Calculated properties

According to r²SCAN+U, Bi5FeTi3O15 (space group Cm) has a mean atomic volume of 13.2 Å^3/atom.
According to r2SCAN, LaZn2Ga4 (space group Cmmm) has an average atomic basin volume of lanthanum from Bader analysis of 23.6 Å3, an average atomic basin volume of zinc from Bader analysis of 17.5 Å3 and an average atomic basin volume of gallium from Bader analysis of 18.8 Å3.
According to r2SCAN, epsilon-cobalt monosilicide has a mean atomic volume of 10.5 Å^3/atom.
According to r2SCAN, AgZn2GaSe4 (space group Pm) has a stiffness coefficient c44 of 17.1 GPa, a stiffness coefficient c55 of 17.6 GPa, a stiffness coefficient c66 of 17.3 GPa, a stiffness coefficient c15 of 1.2 GPa, a stiffness coefficient c25 of 0.0 GPa and a stiffness coefficient c35 of 1.4 GPa.
According to PBEsol, the SrMnIrP2(100) surface (space group I-4m2) (7.9 Å thick layer) has an average nearest-neighbor distance of 2.432 Å, a film thickness t from the outermost nuclear positions of 6.631 Å and a minimum atomic pair distance r_min of 2.216 Å.
According to SevenNet-l3i5 (machine-learned potential), AuRhS2 (space group R-3m) has a softest optical mode frequency at q = 0 (negative if unstable) of 66.16 1/cm.
According to r2SCAN, a neutral Ca vacancy in Ca6Sn2O (space group Fm-3m) (Ca-rich) has a formation energy of 1.27 eV.
At the r²SCAN with spin–orbit coupling level, Rb2HfGe3O9 (space group P63/m) shows a valence-band spin splitting Δv of 0.00 meV, a linear-in-k valence-band spin-splitting parameter of 0.00 eV Å, a spin-orbit-induced spin splitting in the conduction band of 0.00 meV and a linear spin-splitting coefficient of the conduction band of 0.00 eV Å.
At the r2SCAN level, Li2Ac3Tl4 (space group C2/m) shows an EFG Vzz (Li) of 0.21 ×10²¹ V/m², an asymmetry parameter η of the Li EFG tensor of 0.16, an absolute value of eQV_zz/h at the lithium nucleus of 0.202 MHz and a highest Li NQR frequency of 0.101 MHz.
According to SCAN+rVV10, Sr9Te2SeC9 (space group P-62m) has a computed band-gap energy of 1.33 eV.
According to r2SCAN, Ti3Mn2Fe (space group P4/mmm) has a lightness in the CIE L*a*b* color space of 74, a color coordinate a* of 1, a b* of -1 and a metric chroma C*ab of 2.
At the r²SCAN+rVV10 level, zirconium silicon telluride (ZrSiTe) (space group P4/nmm) shows an average atomic basin volume of zirconium from Bader analysis of 14.5 Å3, an average atomic basin volume of silicon from Bader analysis of 19.1 Å3 and an average atomic basin volume of tellurium from Bader analysis of 33.4 Å3.
According to TPSS, CaScAl6 (space group P4/mmm) has a density of states within about 0.2 eV of the Fermi energy of 0.349 states/eV per atom.
At the HSE06 level, CsCrV2O7 (space group P2/c) shows a computed direct band gap of 3.21 eV.
At the r2SCAN level, ZrCoPtZn (space group F-43m) shows a first-neighbor distance r(Co–Zn) of 2.71 Å, a first-neighbor distance r(Zr–Co) of 2.71 Å and a first-neighbor distance r(Zr–Pt) of 2.71 Å.
At the r2SCAN level, Sr8TlIn2 (space group C2/m) shows a net spin moment of 0.09 Bohr magnetons per atom.
At the PBEsol level, PbB2Te4 (space group I422) (remark: without LO-TO splitting) shows a highest Γ-point phonon frequency of 634 1/cm.
According to r²SCAN and r²SCAN+rVV10, CaSn2S5 (space group Pmmn) has a static dielectric constant κ of 10.7.
According to r²SCAN with HSE06 band edges, a sulfur monovacancy (VS) in SrGaAlS4 (space group P4/nbm) (remark: further charges may be stable) has an E(2+/0) - E_VBM of 1.56 eV and an E_CBM - E(2+/0) of 2.19 eV.
According to r2SCAN, NiPdCuSn (space group F-43m) has a lightness in the CIE L*a*b* color space of 76, a color coordinate a* of -4, a b* of 12 and a metric chroma C*ab of 12.
At the r²SCAN+rVV10 level, NaAgSn2Br6 (space group R3) shows a mh (∥ ab) of 0.99 m_e and a c-axis hole mass mh,c of 0.98 m_e.
At the r2SCAN level, YSbO4 (space group I41/a) shows an average atomic basin volume of yttrium from Bader analysis of 11.8 Å3, an average atomic basin volume of antimony from Bader analysis of 10.3 Å3 and an average atomic basin volume of oxygen from Bader analysis of 13.3 Å3.
According to r²SCAN+U, the MnVSbO6(010) surface (space group Pbcn) (terminated by 2 O over Mn) has a Mn magnetic moment (topmost sites, within atomic spheres) of 4.06 μ_B.
At the r2SCAN level, Sc2FeCo3 (space group R-3m) shows a mean atomic volume of 13.9 Å^3/atom.
At the r²SCAN with HSE06 band edges level, aluminum replacing silicon (AlSi) in Ba4MgSi2N6 (space group Fddd) (remark: further charges may be stable) shows a 0–0 transition energy for electron capture starting from charge state 0 of 1.96 eV, a lattice reorganization energy λ (e⁻ capture, initial q = 0) of 0.62 eV, a mean phonon energy of the q → q − 1 electron-capture transition with q = 0 of 60 meV, a Huang–Rhys factor S (lower bound, electron capture, q = 0) of 10.3, a classical barrier for electron capture by multiphonon emission at a center of charge 0 of 0.71 eV and a peak emission energy Eem for electron capture at charge 0 (if radiative) of 1.33 eV.
At the r2SCAN level, NiIrZnIn (space group F-43m) shows a reflectivity at 450 nm of 51 %, a reflectivity at 550 nm of 54 %, a reflectivity at 633 nm of 57 % and a reflectivity at 650 nm of 57 %.
According to PBEsol+DMFT at 600 K, SrCu3Mn4O12 (space group Im-3) has a relative DMFT spectral weight of the magnetic ions at the poorer gap edge (taken as 0 for no gap or a gap set by a wide band) of 17 %.
According to r²SCAN+rVV10, Bi2Te3 on SnS2 has an interlayer binding energy of 13.15 meV/Å² and an interlayer distance of 3.417 Å.
According to HSE06, Zn3In2Se6 (space group R3) (+2.25% uniaxial strain along [11-20], other dimensions held) has an average nearest-neighbor distance of 2.494 Å, a smallest first-neighbour distance of selenium of 2.416 Å and a maximum first-shell bond length around selenium of 2.645 Å.
According to r²SCAN+rVV10, InTa4Te8 (space group F-43m) has a mean Bader effective charge QB of In of 0.75 e, a mean Bader effective charge QB of Ta of 1.20 e and a mean Bader effective charge QB of Te of -0.70 e.
According to r²SCAN with HSE06 band edges, silicon replacing gallium (SiGa) in CuAu-ordered GaAs0.5P0.5 (space group P-4m2) (at the chemical potential limit most favorable to the defect) has a formation energy (EF = Eg/2) of 0.42 eV.
According to r²SCAN with spin–orbit coupling, ordered Cs0.5K0.5ClF (space group I4mm) has a valence-band spin splitting Δv of 0.00 meV and a spin-orbit-induced spin splitting in the conduction band of 0.00 meV.